cubic CaVO3 [Pm-3m] was studied in PBEsol (remark: doubtful), where its volume of the conventional unit cell (Z = 1) equals 53.12 Å³.
S<sub>2</sub>SrZn [P2<sub>1</sub>/c] was studied in r2SCAN, where its unit cell volume (Z = 4) equals 390.9 Å³ and its volume per atom equals 24.43 Å³.
Within PET-MAD-S 1.6 (machine-learned potential), Al<sub>6</sub>As<sub>3</sub>P<sub>2</sub>Sb [Cm] is found to have a unit cell volume (24 atoms) of 555.4 Å³.
Within SOGGA, Al<sub>2</sub>Ge<sub>3</sub>Hf<sub>4</sub>Si [Cm] is found to have a unit cell volume of 339.9 Å³, a number of formula units Z of 2 and a volume per atom of 16.99 Å³.
AlGa<sub>4</sub>N<sub>2</sub>P<sub>3</sub> [R3m] was studied in r2SCAN, where its unit cell volume (hexagonal axes, Z = 3) equals 496.0 Å³.
Within PBEsol, Ge<sub>2</sub>NaZn<sub>2</sub> [I4/mmm] is found to have a unit cell volume (10 atoms) of 186.6 Å³.
Within r2SCAN, BaMg<sub>2</sub>O<sub>3</sub> [P-3m1] is found to have a unit cell volume (6 atoms) of 76.32 Å³.
Bi<sub>2</sub>GaTl [P4/mmm] was studied in LAK, where its unit cell volume equals 133.2 Å³, its number of atoms in the cell equals 4 and its volume per atom equals 33.29 Å³.
Within r2SCAN, A15 trivanadium silicide is found to have a unit cell volume (Z = 2) of 102.7 Å³.
Within LDA, BrI<sub>3</sub>Rb<sub>2</sub>Sn [Immm] is found to have a unit cell volume (Z = 2) of 608.1 Å³.
Within PET-OMAD-S+D3(BJ) (machine-learned potential), Cs4Sn2BrCl3I4 [C2/m] is found to have a volume of the unit cell (28 atoms) of 1107 Å³ and a volume per atom of 39.54 Å³.
Within LDA, CuPt-type In<sub>0.5</sub>Ga<sub>0.5</sub>As is found to have a unit-cell volume (hexagonal axes, 12 atoms) of 299.0 Å³.